DFT results

| Compound | Symmetry | Case | Theory | Band gap calculated within the local density approximation [eV] |
|---|---|---|---|---|
| Fe7InN2 | Fm-3m | compare: mixture | DFT (LDA) | 0.00 |